[r2SCAN] K5Bi2F12 in C2/m, #12: cell volume = 683.6 Å³, number of formula units Z = 2, volume per atom = 17.99 Å³
[WC] AgInGeSe4 in I-4: volume of the unit cell (Z = 2) = 362.1 Å³
[r2SCAN] Y5Co2Bi in I4/mcm, #140: volume of the unit cell (Z = 4) = 810.2 Å³, volume per atom = 25.32 Å³
[r2SCAN+rVV10] CaAgBi2 in P4/nmm, #129: volume of the unit cell = 214.2 Å³, number of atoms in the cell = 8, volume per atom = 26.78 Å³
[r2SCAN] PbGe4Se5 in C2/m: volume of the conventional unit cell = 475.6 Å³, number of formula units Z = 2, volume per atom = 23.78 Å³
[PET-MAD-S 1.6 (machine-learned potential)] TaW in Cmmm, #65: unit cell volume (4 atoms) = 67.44 Å³, volume per atom = 16.86 Å³
[r2SCAN+D3(BJ)] CuSCO3F3 in R-3: conventional cell volume (hexagonal axes, Z = 6) = 663.1 Å³
[r2SCAN+rVV10] Rb3KNp2Se6 in C2/m: unit cell volume = 780.2 Å³, number of formula units Z = 2, volume per atom = 32.51 Å³
[PBE] CoAu5Cu4 in Imma, #74: cell volume V (40 atoms) = 599.2 Å³
[r2SCAN] CuHg2GaS4 in I-42m, #121: unit cell volume (16 atoms) = 353.7 Å³
[PBEsol] PbSiCSn in Pmm2, #25: unit cell volume = 88.78 Å³, number of formula units Z = 1
[SG4] Ta3Pt in Pm-3n: unit cell volume (Z = 2) = 135.7 Å³
[r2SCANh] FeI2 in P-3m1: cell volume V (Z = 1) = 101.3 Å³
[r2SCAN+rVV10] Hg3ZnAu8O16 in P-4, #81: unit cell volume = 354.5 Å³, number of formula units Z = 1
[MACE-MPA-0 (machine-learned potential)] In5Sn in R32, #155: cell volume V (hexagonal axes, 18 atoms) = 493.9 Å³
[r2SCAN] MgCoCu in Imma: unit cell volume = 165.0 Å³, number of atoms in the cell = 12
[PBEsol] RbKAl2F8 in Cmmm: unit-cell volume = 325.0 Å³, number of formula units Z = 2, volume per atom = 13.54 Å³
[r2SCAN] hexagonal Ni2In in P6_3/mmc, #194: volume of the conventional unit cell (Z = 2) = 81.62 Å³, volume per atom = 13.60 Å³
[rev-vdW-DF2] Ge3Te4 in R-3m, #166: unit cell volume (hexagonal axes) = 581.3 Å³, number of formula units Z = 3
[PBEsol] CrCuSe4 in P2/m: cell volume V (6 atoms) = 117.6 Å³
[r2SCAN] LaVMn2 in P2_1/c, #14: unit cell volume (Z = 8) = 653.8 Å³, volume per atom = 20.43 Å³
[HSE06+D3] BaSe2O5 in C2/c, #15: cell volume = 534.0 Å³, number of formula units Z = 4
[HSE06] KCl2 in C2/m: volume of the conventional unit cell (12 atoms) = 405.4 Å³
[r2SCAN+rVV10] K2HgSnS4 in I-42m, #121: cell volume V = 401.6 Å³, number of atoms in the cell = 16
[PET-OMat-S (machine-learned potential)] TiFe3Al2 in P4/mmm, #123: volume of the conventional unit cell = 73.74 Å³, number of atoms in the cell = 6
[r2SCAN] CuAu-ordered GaAlAs2 in P-4m2, #115: conventional cell volume = 91.30 Å³, number of formula units Z = 1, volume per atom = 22.83 Å³
[HSE06+D3] LiCuO2 in R-3m, #166: unit cell volume (hexagonal axes) = 97.80 Å³, number of formula units Z = 3
[LDA] Pb3S2Se in Immm, #71: conventional cell volume = 304.3 Å³, number of formula units Z = 2
[PBEsol] Li2ClF in P4/mmm, #123: unit cell volume = 50.82 Å³, number of formula units Z = 1, volume per atom = 12.70 Å³
[PET-OMAD-S (machine-learned potential)] MgAg2Al in Fm-3m, #225: volume of the conventional unit cell = 266.4 Å³, number of atoms in the cell = 16, volume per atom = 16.65 Å³
[r2SCAN+rVV10] cryolite-type Na3ScCl6: cell volume (Z = 2) = 457.4 Å³
[r2SCAN] Sr6AlGaN6 in P-6, #174: cell volume V = 268.5 Å³, number of atoms in the cell = 14